Simulation summary

formula, space group, case, method, result
ScTi4N5, R-3m, spin-orbit: if heavy, r2SCAN with the coupling to phonons, "Sommerfeld coefficient γ in r2SCAN, with any correction for spin-orbit coupling 14.64 mJ/(mol K²)"
NiRu3Al4, Pmmm, -, r2SCAN with the coupling to phonons, "Sommerfeld coefficient γ in r2SCAN, with any correction for spin-orbit coupling 11.89 mJ/(mol K²)"
SrCo2In9, P6/mmm, -, r2SCAN with the coupling to phonons, "Sommerfeld coefficient γ in r2SCAN, with any correction for spin-orbit coupling 6.46 mJ/(mol K²)"
TaMoNi6, Pmm2, -, "Eliashberg theory (on r2SCAN's linear response, with PBEsol's spin-orbit correction)", "Sommerfeld coefficient γ in r2SCAN, with any correction for spin-orbit coupling 15.44 mJ/(mol K²); superconducting temperature by anisotropic Eliashberg theory in r2SCAN, with any correction for spin-orbit coupling 0.0 K; electron-phonon coupling λ 0.26; superconducting temperature by isotropic Eliashberg theory 0.0 K; product of λ and the phonons' mean square energy in r2SCAN, with any correction for spin-orbit coupling 144 meV²; logarithmic mean energy of the phonons that couple in r2SCAN, with any correction for spin-orbit coupling 21.2 meV"
CaZrAs2, I4_1/amd, spin-orbit: if heavy, r2SCAN with the coupling to phonons, "Sommerfeld coefficient γ in r2SCAN, with any correction for spin-orbit coupling 1.27 mJ/(mol K²)"
ScZrTc4, P6_3mc, spin-orbit: if heavy, r2SCAN with the coupling to phonons, "Sommerfeld coefficient γ in r2SCAN, with any correction for spin-orbit coupling 28.18 mJ/(mol K²)"
SrZnIn2Sn, I4mm, -, "Eliashberg theory (on r2SCAN's linear response, with PBEsol's spin-orbit correction)", "Sommerfeld coefficient γ in r2SCAN, with any correction for spin-orbit coupling 3.82 mJ/(mol K²); superconducting temperature by anisotropic Eliashberg theory in r2SCAN, with any correction for spin-orbit coupling 0.2 K; electron-phonon coupling λ in r2SCAN, with any correction for spin-orbit coupling 0.40; superconducting temperature by isotropic Eliashberg theory in r2SCAN, with any correction for spin-orbit coupling 0.1 K; London penetration depth without defects in r2SCAN, with any correction for spin-orbit coupling 63 nm; coherence length without defects in r2SCAN, with any correction for spin-orbit coupling 5651 nm"
Mg2ZrN2, P-3m1, -, r2SCAN with the coupling to phonons, "Sommerfeld coefficient γ in r2SCAN, with any correction for spin-orbit coupling 3.63 mJ/(mol K²)"
In2AlS4, Fd-3m, spin-orbit: if heavy, r2SCAN with the coupling to phonons, "Sommerfeld coefficient γ in r2SCAN, with any correction for spin-orbit coupling 5.97 mJ/(mol K²)"
YSc2Pd3, P4/mmm, -, r2SCAN with the coupling to phonons, "Sommerfeld coefficient γ in r2SCAN, with any correction for spin-orbit coupling 11.94 mJ/(mol K²)"
Ti5Ge3, P6_3/mcm, -, r2SCAN with the coupling to phonons, "Sommerfeld coefficient γ in r2SCAN, with any correction for spin-orbit coupling 11.66 mJ/(mol K²)"
KLiC12, P6/mmm, spin-orbit: if heavy, r2SCAN with the coupling to phonons, "Sommerfeld coefficient γ in r2SCAN, with any correction for spin-orbit coupling 11.12 mJ/(mol K²)"